r2SCAN+rVV10 run on Na3MoO3N [Cm] finished: conventional cell volume = 249.8 Å³, number of formula units Z = 2